{"formula": "hexagonal Nb4NiInC2", "sg": "P-6m2", "xc": "r2SCAN", "energy above hull [meV/atom]": 92, "cohesive energy [eV/atom]": 6.43, "states at Fermi level [per eV per atom]": 0.49, "unenhanced Sommerfeld coefficient [mJ/(mol K²)]": 9.28, "density [g/cm³]": 8.11}
{"formula": "NbMn4In", "sg": "F-43m", "xc": "r2SCAN", "energy above hull [meV/atom]": 91, "cohesive energy [eV/atom]": 3.59, "states at Fermi level [per eV per atom]": 0.87, "unenhanced Sommerfeld coefficient [mJ/(mol K²)]": 12.30, "density [g/cm³]": 8.01}
{"formula": "sillenite Bi12TiO20", "xc": "r2SCAN", "vibrational entropy (50 K) [J/(mol K)]": 142, "vibrational entropy (100 K) [J/(mol K)]": 350, "vibrational entropy (200 K) [J/(mol K)]": 693, "vibrational entropy (298 K) [J/(mol K)]": 950, "vibrational entropy (600 K) [J/(mol K)]": 1472, "vibrational entropy (1000 K) [J/(mol K)]": 1878}
{"formula": "orthorhombic AcTiAsO2", "sg": "Cmcm", "xc": "r2SCAN", "vibrational entropy (50 K) [J/(mol K)]": 12.0, "vibrational entropy (100 K) [J/(mol K)]": 41.5, "vibrational entropy (200 K) [J/(mol K)]": 96.0, "vibrational entropy (298 K) [J/(mol K)]": 136.5, "vibrational entropy (600 K) [J/(mol K)]": 217.5, "vibrational entropy (1000 K) [J/(mol K)]": 279.5}
{"formula": "cubic La3MgO", "sg": "Pm-3m", "xc": "r2SCAN, harmonic", "ratio of the lowest phonon gap's upper edge to its lower (1 if there is no gap) by r2SCAN": 1.12, "zero-point energy by r2SCAN [meV per atom]": 27.6, "vibrational entropy at 298 K by r2SCAN [J/(mol K)]": 192.5, "frequency of the octahedra's tilt (negative if imaginary) by r2SCAN [cm⁻¹]": 32}
{"formula": "hexagonal ZnNi5", "sg": "P6/mmm", "xc": "PBEsol+DMFT", "electronic heat capacity coefficient γ [mJ/(mol K²)]": 81.12}
{"formula": "tetragonal Ni2WSe4", "sg": "I-42m", "xc": "r2SCAN+rVV10", "energy above hull [meV/atom]": 133, "cohesive energy [eV/atom]": 4.48, "states at Fermi level [per eV per atom]": 0.58, "unenhanced Sommerfeld coefficient [mJ/(mol K²)]": 9.52, "density [g/cm³]": 6.48, "formation energy with spin-orbit coupling [eV/atom]": -0.328}
{"formula": "cubic Ru2ZrIn", "sg": "Fm-3m", "xc": "r2SCAN", "energy above hull [meV/atom]": 24, "cohesive energy [eV/atom]": 5.62, "states at Fermi level [per eV per atom]": 0.98, "unenhanced Sommerfeld coefficient [mJ/(mol K²)]": 9.20, "density [g/cm³]": 10.1}
{"formula": "triclinic Mg2SiO4", "sg": "P1", "experiment": "Mg2SiO4 (forsterite, Pnma): standard entropy 94.1 J/(mol K) (298.15 K)", "xc": "r2SCAN, harmonic", "ratio of the lowest phonon gap's upper edge to its lower (1 if there is no gap) by r2SCAN": 1.03, "zero-point energy by r2SCAN [meV per atom]": 86.6, "vibrational entropy at 298 K by r2SCAN [J/(mol K)]": 101.5}
{"formula": "orthorhombic AcPd4Al", "sg": "Cmmm", "xc": "r2SCAN", "energy above hull [meV/atom]": 0.0, "cohesive energy [eV/atom]": 4.80, "states at Fermi level [per eV per atom]": 0.25, "unenhanced Sommerfeld coefficient [mJ/(mol K²)]": 3.48, "density [g/cm³]": 10.01, "formation energy with spin-orbit coupling [eV/atom]": -0.886}
{"formula": "orthorhombic Ca3Ni3Ga8", "sg": "Immm", "xc": "r2SCAN", "energy above hull [meV/atom]": 66, "cohesive energy [eV/atom]": 3.54, "states at Fermi level [per eV per atom]": 0.35, "unenhanced Sommerfeld coefficient [mJ/(mol K²)]": 11.6, "density [g/cm³]": 5.80}
{"formula": "AgAu3Ga2", "sg": "C2/c", "xc": "r2SCAN", "energy above hull [meV/atom]": 74, "cohesive energy [eV/atom]": 3.23, "states at Fermi level [per eV per atom]": 0.28, "unenhanced Sommerfeld coefficient [mJ/(mol K²)]": 3.90, "density [g/cm³]": 12.97, "formation energy with spin-orbit coupling [eV/atom]": -0.104}
{"formula": "CaZn2Ga6", "sg": "P4/mmm", "xc": "r2SCAN", "energy above hull [meV/atom]": 157, "cohesive energy [eV/atom]": 2.54, "states at Fermi level [per eV per atom]": 0.42, "unenhanced Sommerfeld coefficient [mJ/(mol K²)]": 9.00, "density [g/cm³]": 5.90}
{"formula": "a-GeTeSe (atomic ratio Ge:Te:Se = 37:14:49)", "xc": "r2SCAN+rVV10", "remark": "a learned potential made the glass", "vibrational entropy at 300 K [k_B per atom]": 4.93, "zero-point energy [meV/atom]": 26.6}
{"formula": "orthorhombic AgCu2O4", "sg": "Imma", "case": "biaxially strained by -1% in the (010) plane", "xc": "PBEsol+DMFT", "electronic heat capacity coefficient γ [mJ/(mol K²)]": 11.718}
{"formula": "cubic Ni2Zn3Ge", "sg": "Fd-3m", "experiment": "density 7.96 g/cm³ (Ni2SiZn3 type, X-ray density, X-ray diffraction)", "xc": "r2SCAN", "energy above hull [meV/atom]": 13, "cohesive energy [eV/atom]": 3.14, "states at Fermi level [per eV per atom]": 0.32, "unenhanced Sommerfeld coefficient [mJ/(mol K²)]": 4.50, "density [g/cm³]": 8.25}